DFT results

With hybrid DFT (HSE06), we obtain for cubic CaF$_{6}$Ge in Fm-3m, no. 225 a calculated band gap E$_{g}$ of 8.82 eV. Calculations on Zr5Sn4 in P63/mcm with DFT (r2SCAN) yield a calculated band gap E$_{g}$ of 0.00 eV.